bismuth zirconium oxide (BiZrO₄) (P1̄), electrons in the conduction band | HSE06+SOC | S (900 K, doping 1e+18 cm⁻³) -646 uV/K | S (900 K, doping 1e+19 cm⁻³) -448 uV/K | S (900 K, doping 1e+20 cm⁻³) -253 uV/K | S (900 K, doping 1e+21 cm⁻³) -81 uV/K
dysprosium nickel arsenide (Dy₂NiAs₂) (P6₃/mmc), electrons in the conduction band | r²SCAN+SOC (remark: The undoped crystal's own electrons and holes change the coefficient by 10 μV/K or more up to 10²¹ per cm³ at 300 K, up to 10²¹ at 600 K and up to 10²¹ at 900 K, and the second set's often at heavier doping and lower temperature too. Those values hang on the overlap, and on giving electrons and holes the same relaxation time. r2SCAN can close a real gap. In the DFT code and without spin-orbit coupling, HSE06 gives these bands no gap) | S (900 K, doping 1e+18 cm⁻³) -24 uV/K | S (900 K, doping 1e+19 cm⁻³) -24 uV/K | S (900 K, doping 1e+20 cm⁻³) -25 uV/K | S (900 K, doping 1e+21 cm⁻³) -34 uV/K
Cd5TeS4 (I-4m2), holes | HSE06+SOC | S (900 K, doping 1e+18 cm⁻³) 700 uV/K | S (900 K, doping 1e+19 cm⁻³) 504 uV/K | S (900 K, doping 1e+20 cm⁻³) 309 uV/K | S (900 K, doping 1e+21 cm⁻³) 111 uV/K
Sr2C3 (Fdd2), electrons | r²SCAN+SOC (remark: The undoped crystal's own electrons and holes change the coefficient by 10 μV/K or more up to 10¹⁸ per cm³ at 900 K, and the second set's often at heavier doping and lower temperature too. Those values hang on the gap, and on giving electrons and holes the same relaxation time. r2SCAN usually makes a gap too narrow. HSE06 gives these bands a gap of 1.70 eV) | S (900 K, doping 1e+18 cm⁻³) -739 uV/K | S (900 K, doping 1e+19 cm⁻³) -557 uV/K | S (900 K, doping 1e+20 cm⁻³) -359 uV/K | S (900 K, doping 1e+21 cm⁻³) -163 uV/K
cesium aluminum bromide (CsAlBr₄) (Pnma), holes | r²SCAN+SOC | S (900 K, doping 1e+18 cm⁻³) 785 uV/K | S (900 K, doping 1e+19 cm⁻³) 587 uV/K | S (900 K, doping 1e+20 cm⁻³) 389 uV/K | S (900 K, doping 1e+21 cm⁻³) 194 uV/K
Hg2GeO4 (Fddd), electrons | r²SCAN+SOC | S (900 K, doping 1e+18 cm⁻³) -540 uV/K | S (900 K, doping 1e+19 cm⁻³) -343 uV/K | S (900 K, doping 1e+20 cm⁻³) -160 uV/K
molybdomenite (PbSeO₃), holes | r²SCAN+SOC | S (900 K, doping 1e+18 cm⁻³) 733 uV/K | S (900 K, doping 1e+19 cm⁻³) 535 uV/K | S (900 K, doping 1e+20 cm⁻³) 337 uV/K | S (900 K, doping 1e+21 cm⁻³) 150 uV/K
Fe(C₄H₄N₈)(SCN)₂·2H₂O (P1̄), electrons in the conduction band | r²SCAN+SOC (remark: The undoped crystal's own electrons and holes change the coefficient by 10 μV/K or more up to 10¹⁹ per cm³ at 600 K and up to 10²⁰ at 900 K, and the second set's often at heavier doping and lower temperature too. Those values hang on the gap, and on giving electrons and holes the same relaxation time. r2SCAN usually makes a gap too narrow; The electrons are so heavy that they may hop rather than move in bands, which the calculation assumes) | S (900 K, doping 1e+19 cm⁻³) -59 uV/K | S (900 K, doping 1e+20 cm⁻³) -266 uV/K | S (900 K, doping 1e+21 cm⁻³) -139 uV/K
Na₃RhN₆O₁₂ (R3̄m), holes | HSE06+SOC | S (900 K, doping 1e+18 cm⁻³) 806 uV/K | S (900 K, doping 1e+19 cm⁻³) 608 uV/K | S (900 K, doping 1e+20 cm⁻³) 409 uV/K | S (900 K, doping 1e+21 cm⁻³) 208 uV/K
lithium aluminum sulfide (Li₅AlS₄) (P2₁/m), electrons in the conduction band | HSE06+SOC | S (900 K, doping 1e+18 cm⁻³) -642 uV/K | S (900 K, doping 1e+19 cm⁻³) -445 uV/K | S (900 K, doping 1e+20 cm⁻³) -258 uV/K | S (900 K, doping 1e+21 cm⁻³) -104 uV/K
thulium silver telluride (TmAgTe₂) (P4̄2₁m), electrons in the conduction band | HSE06 | S (900 K, doping 1e+18 cm⁻³) -665 uV/K | S (900 K, doping 1e+19 cm⁻³) -468 uV/K | S (900 K, doping 1e+20 cm⁻³) -275 uV/K | S (900 K, doping 1e+21 cm⁻³) -125 uV/K
NH₄Ge₃O₈B (P1̄), holes | HSE06+SOC (remark: The holes are so heavy that they may hop rather than move in bands, which the calculation assumes) | S (900 K, doping 1e+18 cm⁻³) 793 uV/K | S (900 K, doping 1e+19 cm⁻³) 595 uV/K | S (900 K, doping 1e+20 cm⁻³) 396 uV/K | S (900 K, doping 1e+21 cm⁻³) 194 uV/K
silver mercury iodide (Ag₂HgI₄) (I4̄), holes | r²SCAN+SOC | S (900 K, doping 1e+18 cm⁻³) 678 uV/K | S (900 K, doping 1e+19 cm⁻³) 480 uV/K | S (900 K, doping 1e+20 cm⁻³) 286 uV/K | S (900 K, doping 1e+21 cm⁻³) 115 uV/K
iron aluminum silicide (Fe₃Al₂Si₄) (Cmcm), electrons in the conduction band | r²SCAN+SOC (remark: The undoped crystal's own electrons and holes change the coefficient by 10 μV/K or more up to 10²¹ per cm³ at 300 K, up to 10²¹ at 600 K and up to 10²¹ at 900 K, and the second set's often at heavier doping and lower temperature too. Those values, of which some even have their sign reversed, hang on the overlap, and on giving electrons and holes the same relaxation time) | S (900 K, doping 1e+18 cm⁻³) 5 uV/K | S (900 K, doping 1e+19 cm⁻³) 5 uV/K | S (900 K, doping 1e+20 cm⁻³) 6 uV/K | S (900 K, doping 1e+21 cm⁻³) 8 uV/K
Cs3As2Cl9 (P-3m1), holes | HSE06+SOC | S (900 K, doping 1e+18 cm⁻³) 646 uV/K | S (900 K, doping 1e+19 cm⁻³) 448 uV/K | S (900 K, doping 1e+20 cm⁻³) 252 uV/K | S (900 K, doping 1e+21 cm⁻³) 75 uV/K
AlNaP₂O₇ (P2₁/c), holes | r²SCAN+SOC | S (900 K, doping 1e+18 cm⁻³) 772 uV/K | S (900 K, doping 1e+19 cm⁻³) 573 uV/K | S (900 K, doping 1e+20 cm⁻³) 375 uV/K | S (900 K, doping 1e+21 cm⁻³) 176 uV/K
Mg₃PN (P4/mbm), electrons in the conduction band | r²SCAN+SOC | S (900 K, doping 1e+18 cm⁻³) -596 uV/K | S (900 K, doping 1e+19 cm⁻³) -400 uV/K | S (900 K, doping 1e+20 cm⁻³) -216 uV/K | S (900 K, doping 1e+21 cm⁻³) -90 uV/K
C₅H₈LiNO₄ (P1), electrons in the conduction band | HSE06+SOC (remark: The electrons are so heavy that they may hop rather than move in bands, which the calculation assumes) | S (900 K, doping 1e+18 cm⁻³) -783 uV/K | S (900 K, doping 1e+19 cm⁻³) -585 uV/K | S (900 K, doping 1e+20 cm⁻³) -387 uV/K | S (900 K, doping 1e+21 cm⁻³) -188 uV/K
Ag2HgSiTeS3 (Cm), holes | r²SCAN+SOC (remark: The undoped crystal's own electrons and holes change the coefficient by 10 μV/K or more up to 10¹⁸ per cm³ at 600 K and up to 10¹⁹ at 900 K, and the second set's often at heavier doping and lower temperature too. Those values, of which some even have their sign reversed, hang on the gap, and on giving electrons and holes the same relaxation time. r2SCAN usually makes a gap too narrow. HSE06 gives these bands a gap of 1.09 eV) | S (900 K, doping 1e+18 cm⁻³) -108 uV/K | S (900 K, doping 1e+19 cm⁻³) 376 uV/K | S (900 K, doping 1e+20 cm⁻³) 301 uV/K | S (900 K, doping 1e+21 cm⁻³) 120 uV/K
GeAsTe₃ (P3̄1m), holes | r²SCAN+SOC (remark: The undoped crystal's own electrons and holes change the coefficient by 10 μV/K or more up to 10¹⁹ per cm³ at 600 K and up to 10²⁰ at 900 K, and the second set's often at heavier doping and lower temperature too. Those values, of which some even have their sign reversed, hang on the gap, and on giving electrons and holes the same relaxation time. r2SCAN usually makes a gap too narrow. HSE06 gives these bands a gap of 0.53 eV) | S (900 K, doping 1e+18 cm⁻³) -73 uV/K | S (900 K, doping 1e+19 cm⁻³) 98 uV/K | S (900 K, doping 1e+20 cm⁻³) 254 uV/K | S (900 K, doping 1e+21 cm⁻³) 92 uV/K
wurtzite-stannite ZnCu₂GeS₄, electrons in the conduction band | r²SCAN+SOC (remark: The undoped crystal's own electrons and holes change the coefficient by 10 μV/K or more up to 10¹⁸ per cm³ at 900 K, and the second set's often at heavier doping and lower temperature too. Those values hang on the gap, and on giving electrons and holes the same relaxation time. r2SCAN usually makes a gap too narrow. HSE06 gives these bands a gap of 1.77 eV) | S (900 K, doping 1e+18 cm⁻³) -492 uV/K | S (900 K, doping 1e+19 cm⁻³) -326 uV/K | S (900 K, doping 1e+20 cm⁻³) -191 uV/K | S (900 K, doping 1e+21 cm⁻³) -107 uV/K
HP-KB₃O₅ (C2/c), electrons in the conduction band | HSE06+SOC | S (900 K, doping 1e+18 cm⁻³) -583 uV/K | S (900 K, doping 1e+19 cm⁻³) -386 uV/K | S (900 K, doping 1e+20 cm⁻³) -198 uV/K
barium calcium germanide (Ba₃CaGe₂) (Ibam), holes | r²SCAN+SOC (remark: The undoped crystal's own electrons and holes change the coefficient by 10 μV/K or more up to 10¹⁸ per cm³ at 300 K, up to 10¹⁹ at 600 K and up to 10²⁰ at 900 K, and the second set's often at heavier doping and lower temperature too. Those values, of which some even have their sign reversed, hang on the gap, and on giving electrons and holes the same relaxation time. r2SCAN usually makes a gap too narrow. HSE06 gives these bands a gap of 0.33 eV) | S (900 K, doping 1e+18 cm⁻³) -35 uV/K | S (900 K, doping 1e+20 cm⁻³) 205 uV/K | S (900 K, doping 1e+21 cm⁻³) 87 uV/K
ZrS3 (P21/m), holes | r²SCAN+SOC | S (900 K, doping 1e+18 cm⁻³) 777 uV/K | S (900 K, doping 1e+19 cm⁻³) 583 uV/K | S (900 K, doping 1e+20 cm⁻³) 386 uV/K | S (900 K, doping 1e+21 cm⁻³) 198 uV/K
Ba2GaSnP (P21/m), holes | HSE06+SOC | S (900 K, doping 1e+18 cm⁻³) 63 uV/K | S (900 K, doping 1e+19 cm⁻³) 105 uV/K | S (900 K, doping 1e+20 cm⁻³) 154 uV/K | S (900 K, doping 1e+21 cm⁻³) 53 uV/K
tantalum ruthenium phosphide (TaRuP) (Pnma), holes | HSE06+SOC | S (900 K, doping 1e+18 cm⁻³) -5 uV/K | S (900 K, doping 1e+19 cm⁻³) -5 uV/K | S (900 K, doping 1e+20 cm⁻³) -5 uV/K | S (900 K, doping 1e+21 cm⁻³) -1 uV/K
B₂AsP (I4̄2d), holes | r²SCAN+SOC | S (900 K, doping 1e+18 cm⁻³) 643 uV/K | S (900 K, doping 1e+19 cm⁻³) 446 uV/K | S (900 K, doping 1e+20 cm⁻³) 255 uV/K | S (900 K, doping 1e+21 cm⁻³) 97 uV/K
Ba2ZrTaS6 (P21/c), holes | r²SCAN+SOC (remark: The undoped crystal's own electrons and holes change the coefficient by 10 μV/K or more up to 10²¹ per cm³ at 300 K, up to 10²¹ at 600 K and up to 10²¹ at 900 K, and the second set's often at heavier doping and lower temperature too. Those values, of which some even have their sign reversed, hang on the overlap, and on giving electrons and holes the same relaxation time. r2SCAN can close a real gap. HSE06 gives these bands no gap) | S (900 K, doping 1e+18 cm⁻³) -29 uV/K | S (900 K, doping 1e+19 cm⁻³) -29 uV/K | S (900 K, doping 1e+20 cm⁻³) -30 uV/K | S (900 K, doping 1e+21 cm⁻³) -38 uV/K
K3Nb(O2)4 (I-42m), electrons | r²SCAN+SOC | S (900 K, doping 1e+18 cm⁻³) -748 uV/K | S (900 K, doping 1e+19 cm⁻³) -550 uV/K | S (900 K, doping 1e+20 cm⁻³) -352 uV/K | S (900 K, doping 1e+21 cm⁻³) -153 uV/K
K3AlF6 (Fm-3m), electrons | HSE06+SOC | S (900 K, doping 1e+18 cm⁻³) -560 uV/K | S (900 K, doping 1e+19 cm⁻³) -362 uV/K | S (900 K, doping 1e+20 cm⁻³) -176 uV/K
Bi₂ErO₄Cl (P4/mmm), holes | r²SCAN+SOC | S (900 K, doping 1e+18 cm⁻³) 761 uV/K | S (900 K, doping 1e+19 cm⁻³) 563 uV/K | S (900 K, doping 1e+20 cm⁻³) 367 uV/K | S (900 K, doping 1e+21 cm⁻³) 187 uV/K
CdSb2 (I4122), holes | r²SCAN+SOC (remark: The undoped crystal's own electrons and holes change the coefficient by 10 μV/K or more up to 10¹⁸ per cm³ at 300 K, up to 10¹⁹ at 600 K and up to 10²⁰ at 900 K, and the second set's often at heavier doping and lower temperature too. Those values, of which some even have their sign reversed, hang on the gap, and on giving electrons and holes the same relaxation time. r2SCAN usually makes a gap too narrow. HSE06 gives these bands a gap of 0.34 eV) | S (900 K, doping 1e+18 cm⁻³) -74 uV/K | S (900 K, doping 1e+19 cm⁻³) -13 uV/K | S (900 K, doping 1e+20 cm⁻³) 263 uV/K | S (900 K, doping 1e+21 cm⁻³) 148 uV/K